First-principles data

r²SCAN+rVV10 run on Cd0.886Zn0.114Te (space group F-43m), random alloy finished: ΔE_mix = 3.4 meV per atom, ΔH_mix/[x(1 − x)] = 0.067 eV per shared site, ρ = 5.77 g cm⁻³, relative volume deviation from Vegard's law = -0.2 %
DFT-r2SCAN run on CaAl1.25Lu0.75O4 (space group Pnma, no. 62), random alloy finished: ΔE_mix = 79.0 meV per atom, ΔH_mix/[x(1 − x)] = 1.180 eV per shared site, ρ = 5.89 g cm⁻³, relative volume deviation from Vegard's law = 1.1 %
DFT-r2SCAN run on CuGa0.625Al0.375Se2 (space group I-42d, no. 122), random alloy finished: ΔE_mix = 0.7 meV per atom, ΔH_mix/[x(1 − x)] = 0.011 eV per shared site, ρ = 5.25 g cm⁻³, relative volume deviation from Vegard's law = 0.0 %
DFT-r2SCAN run on Co0.254Ir0.746 (space group Fm-3m, no. 225), random alloy finished: ΔE_mix = 38.2 meV per atom, ΔH_mix/[x(1 − x)] = 0.201 eV per shared site, net spin magnetic moment per atom = 0.56 μ_B/atom, ρ = 19.46 g cm⁻³, relative volume deviation from Vegard's law = 1.7 %